First-principles data

When Ga₂SiSe in I4̄2d (temperature: 300) is calculated with hybrid DFT (HSE06), the κ_L along c at 300 K (HSE06, phonon BTE) is 9.96 W/(m·K).